r2SCAN+U predicts that PuNb2O8 in C2/m has an energy above the hull (EAH) of 47 meV/atom and a crystallographic density D_x of 6.70 g/cm3.
r2SCAN+U gives SrZnCo2F8 in P2/m an energy above the hull (EAH) of 75 meV/atom and a crystallographic density D_x of 4.42 g/cm3.
r²SCAN gives BiMgO2F in P4mm an energy above the hull (EAH) of 2 meV/atom, a cohesive energy (E_coh) of 4.50 eV per atom, a crystallographic density D_x of 6.64 g/cm3 and a formation enthalpy with spin-orbit coupling of -2.298 eV per atom.
r²SCAN gives Bi2InS4F in C2/m an energy above the hull (EAH) of 65 meV/atom, a cohesive energy (E_coh) of 3.29 eV per atom, a crystallographic density D_x of 6.03 g/cm3 and a formation enthalpy with spin-orbit coupling of -0.755 eV per atom.
r2SCAN+rVV10 predicts that CsCrGeTe3 in P2_1/m has an energy above the hull (EAH) of 14 meV/atom, a cohesive energy (E_coh) of 3.28 eV per atom, a crystallographic density D_x of 5.31 g/cm3 and a formation enthalpy with spin-orbit coupling of -0.590 eV per atom.
r2SCAN+rVV10 predicts that W3MoSe8 in P-6m2 has an energy above the hull (EAH) of 1 meV/atom, a cohesive energy (E_coh) of 5.05 eV per atom, a crystallographic density D_x of 8.57 g/cm3 and a formation enthalpy with spin-orbit coupling of -0.630 eV per atom.
r²SCAN gives CaCd3F8 in Pm-3m an energy above the hull (EAH) of 2 meV/atom, a cohesive energy (E_coh) of 3.96 eV per atom and a crystallographic density D_x of 5.57 g/cm3.
r2SCAN+rVV10 gives silicon ditelluride in Ibam an energy above the hull (EAH) of 32 meV/atom, a cohesive energy (E_coh) of 3.33 eV per atom, a crystallographic density D_x of 4.54 g/cm3 and a formation enthalpy with spin-orbit coupling of -0.043 eV per atom. Measurements on SiTe2 (CdI2 type, P-3m1) find a density of 4.39 g/cm³ (pycnometry).
r2SCAN+rVV10 gives Ca5PbSe6 in C2/m an energy above the hull (EAH) of 13 meV/atom, a cohesive energy (E_coh) of 4.58 eV per atom, a crystallographic density D_x of 4.62 g/cm3 and a formation enthalpy with spin-orbit coupling of -2.025 eV per atom.
r²SCAN predicts that RaMnH9 in P6_3/mmc has an energy above the hull (EAH) of 0.0 meV/atom, a cohesive energy (E_coh) of 2.52 eV per atom, a crystallographic density D_x of 4.38 g/cm3 and a formation enthalpy with spin-orbit coupling of -0.178 eV per atom.
r2SCAN+rVV10 predicts that NaPmBr4 in P2/m (remark: 4f levels left out) has an energy above the hull (EAH) of 60 meV/atom and a crystallographic density D_x of 4.13 g/cm3.
r2SCAN+rVV10 gives C16H24N6O10 in P-1 an energy above the hull (EAH) of 254 meV/atom, a cohesive energy (E_coh) of 4.62 eV per atom and a crystallographic density D_x of 1.63 g/cm3.
r²SCAN gives BaCu3F9 in Amm2 an energy above the hull (EAH) of 99 meV/atom, a cohesive energy (E_coh) of 3.95 eV per atom and a crystallographic density D_x of 4.64 g/cm3.
r2SCAN+rVV10 gives TbFe(CN)6·4H2O in Cmcm (remark: 4f levels left out) an energy above the hull (EAH) of 261 meV/atom, a crystallographic density D_x of 2.38 g/cm3 and a net magnetisation without the 4f contribution of 0.00 μB per formula unit.
r2SCAN+U+rVV10 gives V2Br5Cl in P1 an energy above the hull (EAH) of 40 meV/atom and a crystallographic density D_x of 4.01 g/cm3.
r²SCAN gives Rb2Mg(SeO3)2 in R-3m an energy above the hull (EAH) of 0.0 meV/atom, a cohesive energy (E_coh) of 4.01 eV per atom and a crystallographic density D_x of 4.27 g/cm3.